crystal & space group & case & method & remark & result \\
\hline
Ni4BeB4 & P-4m2 & - & r2SCAN & the magnetic order is undecided & largest atomic moment 0.09 μB; magnetisation 0.04 T; size of the spin polarisation at Fermi level 17 %; lead of parallel spins over the best other order 1.6 meV per magnetic atom \\
Ca3Y(BO3)3 & Amm2 & - & HSE06 & - & computed least direct gap 6.06 eV \\
tetragonal barium silicide (BaSi4) & I4/mmm & in the BaAl4 lattice & RPBE & doubtful & density of states within about 0.2 eV of the Fermi level 0.394 states/eV per atom \\
trigonal yttrium aluminum nitride (YAlN2) & P3m1 & - & PBEsol & - & lowest optical phonon at the zone centre (negative if imaginary) 170.0 cm⁻¹; mean electronic relative permittivity 6.252; long-wavelength refractive index (mean over directions) 2.501; birefringence (extraordinary less ordinary index) -0.136 \\
orthorhombic K5TlP2S & Imm2 & - & r2SCAN & - & density 2.42 g/cm³; energy above competing phases 76 meV/atom; cohesive energy 2.43 eV/atom \\
trigonal zirconium tantalum carbide (ZrTa2C3) & P-3m1 & - & r2SCAN & - & volume 11.7 Å³/atom \\
orthorhombic molybdenum germanide (MoGe2) & Pnma & - & r2SCAN & - & magnetic moment 0.00 μB/atom \\
wurtzite BP & - & - & r²SCAN+D3(BJ) & - & lowest optical phonon at the zone centre (negative if imaginary) 224.1 cm⁻¹ \\
orthorhombic potassium bismuth hafnium sulfide (KBiHfS4) & Pmma & - & r²SCAN+rVV10 & - & density 4.63 g/cm³; cohesive energy 4.51 eV/atom \\
monoclinic sodium copper iron sulfide (NaCuFe2S4) & Cm & - & r²SCAN+rVV10 & - & energy above competing phases 70 meV/atom \\
monoclinic bismuth cadmium sulfide (Bi2CdS4) & C2/m & gap: own, wavelength: 589, thickness: 500 & r²SCAN+rVV10 & - & computed height of the onset of absorption above the band gap 0.35 eV; computed Kane energy of the transition across the least direct gap 0.69 eV; refractive index at 589 nm 4.18; birefringence at 589 nm 0.380 \\
trigonal magnesium aluminum selenide (Mg2Al2Se5) & P-3m1 & - & DD-RSH-CAM with spin-orbit coupling & - & computed excess of the least direct gap over the band gap by DD-RSH-CAM 0.00 eV \\